compound  space group  functional  result
cubic potassium fluoride  #225  PBEsol+D3(BJ)  volume of the conventional unit cell (Z = 4) 143.1 Å³; volume per atom 17.89 Å³
In2GaAlO4  P-3m1  PBE  cell volume 101.3 Å³; number of formula units Z 1
tetragonal NTi2Zr2  #123  r2SCAN+SOC  unit-cell volume (5 atoms) 81.98 Å³
galena (PbS)  Fm-3m  PET-OMat-S (machine-learned potential)  unit cell volume 216.3 Å³; number of formula units Z 4
tetragonal As2HfTi2Zr  #107  HSE06  unit-cell volume 208.0 Å³; number of formula units Z 2; volume per atom 17.34 Å³
CdMg4O5  I-4m2  PBEsol  conventional cell volume (20 atoms) 254.2 Å³; volume per atom 12.71 Å³
rhombohedral F6H3N  #148  r2SCAN+D3  cell volume V (hexagonal axes) 682.8 Å³; number of formula units Z 6
TiSnO4  P2/c  HSE06  conventional cell volume (Z = 2) 131.2 Å³; volume per atom 10.93 Å³
monoclinic AgK2O12Pu3  #12  r²SCAN  unit cell volume (Z = 2) 584.6 Å³; volume per atom 16.24 Å³
monoclinic Ag2Al2STe3  #5  r2SCAN+rVV10  unit cell volume 441.9 Å³; number of formula units Z 2; volume per atom 27.62 Å³
monoclinic Au5Mo  #10  r²SCAN  volume of the conventional unit cell 105.6 Å³; number of atoms in the cell 6
Mg5CdIr4Ag2  I4/mmm  PBEsol  unit cell volume (24 atoms) 378.8 Å³
Li2TaN2F  Pmmn  r²SCAN  volume of the unit cell 116.8 Å³; number of formula units Z 2
orthorhombic H3RhSc  #63  r²SCAN  cell volume V 173.8 Å³; number of formula units Z 4
monoclinic Co2Na7O6  #15  rVV10  cell volume 860.4 Å³; number of formula units Z 4; volume per atom 14.34 Å³
hexagonal LuS2Tl  #194  r2SCAN+rVV10  unit cell volume 196.2 Å³; number of formula units Z 2